{"formula": "rock-salt OTa", "case": "constrained to the TaC lattice", "xc": "MACE-MPA-0 (machine-learned potential)", "remark": "without LO-TO splitting", "highest phonon wavenumber at q = 0 (without LO–TO splitting) [cm⁻¹]": 296}
{"formula": "C5H8N4O4", "sg": "Cc", "case": "P = 2 GPa", "xc": "rVV10", "min. optical phonon freq. at Γ (imag. as negative) [cm⁻¹]": 70.29}
{"formula": "K2Mo2O7", "sg": "P-1", "xc": "r²SCAN+U", "mass per unit volume [g/cm3]": 3.61, "energy above the convex hull of competing phases [meV atom⁻¹]": -20}
{"formula": "N4Sc3Ta", "sg": "P6_3/mmc", "xc": "r2SCAN", "misfit strain for the best symmetry-preserving match to AlN(0001) [%]": 0.3, "minimum matching area on AlN(0001) within 2% lattice mismatch [Å²]": 8, "misfit strain ε on the AlN(0001) substrate (optimal simple match with symmetry preserved) [%]": 0.3, "epitaxial strain on AlN(0001) (best simple match) [%]": 0.3}
{"formula": "InMgSb", "sg": "Pnma", "xc": "HSE06", "calculated VBM–CBM gap [eV]": 0.33}
{"formula": "Y3RuPb3Ge2", "sg": "P-62m", "xc": "PET-MAD-S 1.6 (machine-learned potential)", "isotropic shear modulus μ (Hill approximation) [GPa]": 26.53, "Young's modulus E in the Hill approximation [GPa]": 71.32, "elastic stiffness constant C11 [GPa]": 104.8, "elastic stiffness constant C12 [GPa]": 69.52, "elastic stiffness constant C13 [GPa]": 51.39, "elastic stiffness constant C33 [GPa]": 132.4}
{"formula": "Ti2VGe6", "sg": "C222", "case": "(001) surface, 13.4 Å film", "xc": "WC", "density of states within about 0.2 eV of the Fermi energy [states/eV per atom]": 0.694}
{"formula": "AlAs2Ca3LiS2", "sg": "P2_1/c", "xc": "HSE06", "calculated direct band gap [eV]": 2.07}
{"formula": "LaP3S12SiSn2Sr", "sg": "P1", "xc": "r2SCAN", "mean atomic volume [Å3/atom]": 23.8}
{"formula": "Ga3Zr5", "sg": "I4/mcm", "case": "(101) surface, 7.2 Å thick film", "xc": "r2SCAN", "average nearest-neighbor distance ⟨dNN⟩ [Å]": 2.793, "extent of the slab's atomic coordinates along the surface normal [Å]": 5.788, "minimum nearest-neighbour distance [Å]": 2.758}
{"formula": "GaKSi", "sg": "P-6m2", "xc": "HSE06", "calculated VBM–CBM gap [eV]": 0.53}
{"formula": "BiP2Te3Y6", "sg": "C2/m", "xc": "r²SCAN+rVV10", "L* value": 60, "colour parameter a*": 3, "b* value": -3, "C* (CIELAB color)": 5}